Calculated properties

* TaNb5Ru2 (I4/mmm): r²SCAN interband ε2 (3 eV) 16, interband ε2 (5 eV) 16
* Y2Zn3Sn3 (Pmmm): r²SCAN interband ε2 (3 eV) 11, interband ε2 (5 eV) 7.5
* CrRh (Cmmm): r²SCAN interband ε2 (3 eV) 25, interband ε2 (5 eV) 8.9
* YCu6O8Br (Fm-3m): r²SCAN interband ε2 (3 eV) 5.0, interband ε2 (5 eV) 2.0
* Y3Pd2Zn3 (P-62m): r²SCAN interband ε2 (3 eV) 9.8, interband ε2 (5 eV) 6.8
* Nb2PdS6 (#12): r²SCAN+rVV10 interband ε2 (3 eV) 11, interband ε2 (5 eV) 12
* Hf5BN4 (#87): r²SCAN interband ε2 (3 eV) 5.4, interband ε2 (5 eV) 7.3
* Mg2Ni3Si2 (#51): r²SCAN interband ε2 (0.5 eV) 54, interband ε2 (0.75 eV) 38, interband ε2 (1 eV) 32, interband ε2 (1.25 eV) 28, interband ε2 (1.5 eV) 32, interband ε2 (2 eV) 18
* Sr2Rh4Bi3 (#64): r²SCAN interband ε2 (0.5 eV) 65, interband ε2 (0.75 eV) 59, interband ε2 (1 eV) 38, interband ε2 (1.25 eV) 30, interband ε2 (1.5 eV) 20, interband ε2 (2 eV) 14
* Ba3Pd4In2 (C2/m): r²SCAN interband ε2 (0.5 eV) 80, interband ε2 (0.75 eV) 39, interband ε2 (1 eV) 28, interband ε2 (1.25 eV) 20, interband ε2 (1.5 eV) 13, interband ε2 (2 eV) 9.6
* Au2PtAl (#99): r²SCAN interband ε2 (3 eV) 8.8, interband ε2 (5 eV) 5.8
* LaPtAgAl5 (#44): r²SCAN interband ε2 (3 eV) 16, interband ε2 (5 eV) 6.6